Q: What does vdW-DF3-opt2 give for orthorhombic Ba₅In₄S₇Te₄ (Imm2)?
A: The cell volume V (40 atoms) is 1252 Å³.

Task: estimate the LDA result for monoclinic FO₂TeTl (Cm).
Answer: cell volume V 170.5 Å³, number of atoms in the cell 10 and volume per atom 17.05 Å³